Q: What does PET-OMat-S (machine-learned potential) give for PtCo3SnS2 (No. 166)?
A: The volume of the conventional unit cell (hexagonal axes) is 315.7 Å³ and the number of atoms in the cell is 21.